glassy Nb₂O₅/Al₂O₃-doped HfO₂ (8.4 mol% Nb₂O₅ and 3.9 mol% Al₂O₃) / r2SCAN+rVV10 (remark: a learned potential made the glass) / volumetric mass density 8.401 g/cm^3 / Young's modulus E 144.178 GPa / cation coordination number (mean) 6.364 / average bond length 2.079 Å / E_form -3.545 eV/atom